Simulation summary

formula	symmetry	system	functional	remark	result
Al5Ir	#47	biaxially strained by +1.6% in the (010) plane	rev-vdW-DF2	-	density of states within about 0.2 eV of the Fermi energy 0.360 states/eV per atom
La5Ag3	P4/mmm	(110) surface, 10.6 Å film	hybrid DFT (HSE06)	doubtful: it includes the strain energy of another functional's geometry	E_surf 0.73 J/m^2
Hg2PO3F	#72	-	DFT (r2SCAN)	-	Hg 5d PDOS per atom integrated over occupied states 9.9; occupied Hg 5d band center relative to the valence band maximum -5.14 eV; P 3p PDOS per atom integrated over occupied states 1.0; occupied P 3p band center relative to the valence band maximum -5.72 eV; O 2p PDOS per atom integrated over occupied states 5.1; occupied O 2p band center relative to the valence band maximum -3.41 eV
MgBa2S3	#62	electron carriers	HSE06+SOC	-	S (900 K, doping 1e+18 cm⁻³) -544 μV/K; S (900 K, doping 1e+19 cm⁻³) -347 μV/K; S (900 K, doping 1e+20 cm⁻³) -163 μV/K
Y4B3	P-31m	-	DFT (r2SCAN)	the magnetic order is undecided	maximum on-site magnetic moment 0.35 μB; magnetic polarization J 0.02 T; spin polarization ratio at the Fermi energy (absolute value) 8 %
C2/m Al2O3(100) on I4mm BaSrTi2O6(110) [perovskite (100)]	-	-	r2SCAN+rVV10 with HSE06 band edges	-	valence band step from BaSrTi2O6 to Al2O3 -0.05 eV; conduction band step from BaSrTi2O6 to Al2O3 3.29 eV
AuSiP	#160	-	DFT (r2SCAN)	-	largest linear electro-optic coefficient 1.04 pm/V; maximum n³r 48.3 pm/V; maximum n³r/ε with ε along the applied field 3.66 pm/V
AgCsI2	#129	-	MS0	-	electron effective mass m* 0.42 m0
CaCuPu2O8	Cmmm	-	r2SCAN shifted to the HSE06 gap	-	zero-frequency electronic refractive index 2.53; high-frequency dielectric constant ε_∞ 6.39; n at 589 nm 3.01; zero-frequency electronic birefringence Δn(0) 0.684; birefringence at 589 nm 1.342; direct absorption edge (α = 1 μm⁻¹) 2.24 eV
Rh4Mg3Sb	#166	-	DFT (r2SCAN)	-	average interband ε₂ between 800 and 2500 nm 29
CaHfN2	R-3m	-	r2SCAN+rVV10	-	formation energy per atom -1.89 eV/atom
In3Ni	#62	-	DFT (r2SCAN)	-	3d-projected local density of states at the Fermi level per eV per nickel atom 0.40; 5s-projected local density of states at the Fermi level per eV per indium atom 0.087; 5p-projected local density of states at the Fermi level per eV per indium atom 0.21
Ce2LaK3S6	#12	-	r2SCAN+rVV10	-	Ce atomic magnetic moment μ(Ce) 0.99 μB
Pt4MgSr2Si3	#115	-	DFT (r2SCAN)	-	shear modulus 30.4 GPa; tensile modulus 83.9 GPa; negative ratio of transverse to axial strain 0.38; volumetric mass density 9.34 g/cm3; bulk modulus under hydrostatic loading 115 GPa; universal elastic anisotropy (A_U) 1.5
BiAcLiH	#156	-	DFT (r2SCAN)	-	electron effective mass for density of states calculations 0.34 m0; electron effective density of states (Nc) at room temperature 4.9e+18 cm⁻³; E_CB2 − E_CB1 1.70 eV; effective mass (holes) 1.3 m0; m*_DOS,h 1.4 m0; N_v at room temperature 4e+19 cm⁻³
CoY2Ge2	#12	-	DFT (r2SCAN)	-	cobalt electric field gradient (V_zz) 4.68 ×10²¹ V/m²; (V_xx − V_yy)/V_zz at the Co site 0.99; size of the Co NMR quadrupolar coupling C_Q 47.5 MHz; frequency of the uppermost Co NQR line 9.12 MHz